r2SCAN meta-GGA gives BaSb2O6 [P-31m] a theoretical band gap of 3.79 eV.
r2SCAN+U gives Ba2Mn(BO3)2 [R-3m] a theoretical band gap of 4.17 eV.
DD-r2SCANH gives rorisite (CaFCl) (+2.4% biaxial strain in the (001) plane, other dimensions held) a theoretical band gap of 9.36 eV.
HSE06 hybrid DFT gives Ba2AlTeO6 [R-3m] a theoretical band gap of 3.58 eV.
HSE06 hybrid DFT gives C14H10O2 [P-1] a theoretical band gap of 3.33 eV.
HSE06 hybrid DFT gives YZrS3 [Pnma] a theoretical band gap of 0.17 eV.
HSE06 hybrid DFT predicts that Ni2PtAg3Bi6 [R-3] (-0.5% biaxial strain in the (0001) plane) has a theoretical band gap of 0.00 eV.
HSE06 hybrid DFT predicts that C13H8Co2MoO7 [P-1] has a theoretical band gap of 2.38 eV.
r2SCAN meta-GGA predicts that ReOs2Ir [Cmcm] has a theoretical band gap of 0.00 eV.
HSE06 hybrid DFT gives Lu2Ge2O5 [P-3m1] a theoretical band gap of 1.29 eV.
vdW-DF-cx predicts that Rb2NbBr2I4 [C2/m] (+1% uniaxial strain along [100]) has a theoretical band gap of 0.00 eV.
revPBE0 predicts that CsLiTeCl6 [P312] has a theoretical band gap of 4.63 eV.